AuFeNaI$_5$ (C2/c) by r2SCAN+U+rVV10 -> calculated least direct gap 1.16 eV, calculated band gap with spin-orbit coupling 1.01 eV
CsRbMgBr4 (P21/m) by r2SCAN+rVV10 -> electron mass (at 12° from [101]) 0.37 m_e, electron mass (across that direction) 0.36 m_e
Fe$_2$CdTe$_4$ (Pmn2$_1$) by r2SCAN -> energy of formation -0.15 eV per atom
BaSnP$_2$O$_8$ (P$\bar{3}$), evaluated at temperature T = 600 K by r2SCAN -> lattice thermal conductivity (a) 1.6 W/(m K), lattice thermal conductivity (b) 1.6 W/(m K), lattice thermal conductivity (c) 0.96 W/(m K)
W2IrRh (I4/mmm), neutral W-on-Rh antisite, 32-atom cell by HSEsol -> density of states within about 0.4 eV of the Fermi level 0.418 states/eV per atom
CrAc$_2$CeO$_6$ (Fm$\bar{3}$m) by r2SCAN+U -> volume 14.8 Å³ per atom
ordered Ba$_{0.5}$Sr$_{0.5}$MgF$_4$ (I$\bar{4}$) by r2SCAN -> static permittivity 9.9
HgAs$_2$ (P2$_1$/c) by r2SCAN+rVV10 -> nearest neighbours (As–As) 2.43 Å, nearest neighbours (Hg–As) 2.55 Å
CoRh12Pt3 (P4/mmm) by r2SCAN -> nearest neighbours (Co–Rh) 2.64 Å, nearest neighbours (Rh–Rh) 2.64 Å, nearest neighbours (Rh–Pt) 2.70 Å
Si-Y-Al-O glass (cation ratio Si:Y:Al = 50:32:18) by r2SCAN+rVV10 (remark: a learned potential made the glass; this method failed its lab check; its conductivities tend to be low) -> Allen-Feldman thermal conductivity (100 K) 0.408 W/(m K), Allen-Feldman thermal conductivity (150 K) 0.559 W/(m K), Allen-Feldman thermal conductivity (200 K) 0.663 W/(m K), Allen-Feldman thermal conductivity (250 K) 0.737 W/(m K), Allen-Feldman thermal conductivity (400 K) 0.865 W/(m K), Allen-Feldman thermal conductivity (500 K) 0.910 W/(m K)
Hg$_3$BeS$_4$ (P$\bar{4}$3m), ε$_{biax}$ = +2.4% in the (001) plane, all other strains zero by PBEsol -> energy relative to the unstrained cell 10.10 meV/atom, mean in-plane stress, positive in tension 3.127 GPa
MgPd(110) [Pm$\bar{3}$m] with a Zn(0001) [P6$_3$/mmc] overlayer by r2SCAN+rVV10 -> work of separation 1.84 J/m², shortest distance across 2.54 Å, contact potential 0.0602 eV